DFT results

r2SCAN predicts that neutral antisite Ti on the Al sublattice (site 1 of 3) in Sc4TiAl3 (space group P4/mmm) (32-atom cell) has a D(E) averaged from about 0.4 eV below to about 0.4 eV above E_F of 0.657 states/eV per atom, a near-E_F spin polarization of 0.65 %, a total spin magnetic moment of the cell of 14.51 μ_B and a largest local spin magnetic moment μ_spin of 1.669 μ_B.
PBEsol gives WO2 (space group Pbcn) (on the lattice of SnO2) a D(E) averaged from about 0.4 eV below to about 0.4 eV above E_F of 0.469 states/eV per atom.
HSE06 predicts that MgGa5 (space group R32) (remark: doubtful) has a D(E) averaged from about 0.4 eV below to about 0.4 eV above E_F of 0.304 states/eV per atom.
optB88-vdW predicts that As substituting for Si (5-fold site) in SrCuSi3 (space group I4mm) (1 in 27) has a D(E) averaged from about 0.4 eV below to about 0.4 eV above E_F of 0.230 states/eV per atom.